Calculated properties

compound; symmetry; method; average distance from the Nb site to its 6 nearest neighbors [Å]
TiNbS3Se; Cm; r²SCAN+rVV10; 2.489